Simulation summary

- Cu4TiTe4 (I-42m): DFT-r2SCAN (remark: signs depend on the cell's orientation) electronic term of the EO tensor element r63 4.30 pm/V, electronic term of the EO tensor element r41 4.16 pm/V